Calculated properties

* tellurium dioxide (space group C2/c, monoclinic), neutral vacancy on the oxygen sublattice (V(O)), O-rich: r²SCAN+rVV10 E_f (unrelaxed) 3.52 eV, variation of the total magnetic moment 0.0 Bohr magnetons
* Ca3P4 (space group Fdd2, orthorhombic), hole transport: r²SCAN + spin-orbit coupling (remark: The undoped crystal's own electrons and holes change the coefficient by 10 μV/K or more up to 10¹⁹ per cm³ at 900 K, and the second set's often at heavier doping and lower temperature too. Those values hang on the gap, and on giving electrons and holes the same relaxation time. r2SCAN usually makes a gap too narrow. HSE06 gives these bands a gap of 1.47 eV) highest power factor normalised by the relaxation time at 300 K 15 ×10¹⁰ W/(m K² s), highest power factor normalised by the relaxation time at 600 K 25 ×10¹⁰ W/(m K² s), highest power factor normalised by the relaxation time at 900 K 34 ×10¹⁰ W/(m K² s)
* B2O6RbSb (space group Cc, monoclinic): r2SCAN meta-GGA (remark: signs depend on the cell's orientation) nonlinear optical coefficient d32 -0.67 pm/V, nonlinear optical coefficient d12 -0.61 pm/V, nonlinear optical coefficient d33 0.42 pm/V, nonlinear optical coefficient d11 -0.31 pm/V, nonlinear optical coefficient d31 0.29 pm/V, nonlinear optical coefficient d13 0.03 pm/V
* Mg2S3Zn (space group Cc, monoclinic), vacancy on the sulfur sublattice (V(S)), site 4a at 0.38 0.08 0.13: r²SCAN with HSE06 band edges zero-phonon energy for hole capture at a centre of charge 0 2.09 eV, relaxation energy for hole capture in charge state 0 1.42 eV, mean phonon energy of the q → q + 1 hole-capture transition with q = 0 20 meV, lower bound on the electron–phonon coupling strength (Huang–Rhys S) for hole capture at defect charge 0 72.4, crossing-point barrier for nonradiative multiphonon hole capture by the center in charge state 0 0.08 eV, peak emission energy E_em for hole capture at charge 0 (if radiative) 0.67 eV
* Sc3PdAl3Ge2 (space group P-62m): r2SCAN meta-GGA bulk resistivity times mean free path along the axis where the product is largest 29.9 ×10⁻¹⁶ Ω m²
* GeIn2Te4 (space group I-4, tetragonal): HSE06 + spin-orbit coupling σ/τ (undoped, 600 K) 0.00094 ×10¹⁸ per Ω m s, σ/τ (undoped, 900 K) 0.042 ×10¹⁸ per Ω m s
* La2NiRhZn4 (space group Amm2, orthorhombic): r2SCAN meta-GGA (remark: metallic, and in good metals electrons carry most of the heat) B/G 2.94, longitudinal sound velocity 3.90 km s⁻¹, speed of sound (transverse waves) 1.88 km s⁻¹, mean sound speed 2.12 km s⁻¹, T_Debye 236 K, minimum lattice contribution to the thermal conductivity 0.60 W/(m·K)
* AgPd4W (space group Pmmm, orthorhombic): r2SCAN meta-GGA ε″ (interband, 3 eV) 21, ε″ (interband, 5 eV) 5.4
* ClH2Na3 (space group P-3m1, trigonal): r2SCAN meta-GGA E_f -0.85 eV/atom
* AuAlTe (space group C2/m), electrons: HSE06 + spin-orbit coupling thermoelectric power at 600 K and a carrier density of 1e+18 cm⁻³ -15 μV K⁻¹, thermoelectric power at 600 K and a carrier density of 1e+19 cm⁻³ -16 μV K⁻¹, thermoelectric power at 600 K and a carrier density of 1e+20 cm⁻³ -23 μV K⁻¹, thermoelectric power at 600 K and a carrier density of 1e+21 cm⁻³ -50 μV K⁻¹
* CaZn2(AsO4)2 (space group P-1): r2SCAN meta-GGA shortest As–O bond length 1.66 Å, shortest Zn–O bond length 1.92 Å, shortest Ca–O bond length 2.32 Å
* silver zinc phosphate (space group P21/c, monoclinic), oxygen self-interstitial (O(i)): HSE06 hybrid DFT donor level (+1/0) above E_v 0.72 eV, donor level (+1/0) below E_c 2.87 eV, acceptor level (0/-1) above E_v 1.76 eV, acceptor level (0/-1) below E_c 1.83 eV, double acceptor level (-1/-2) above E_v 2.88 eV, double acceptor level (-1/-2) below E_c 0.71 eV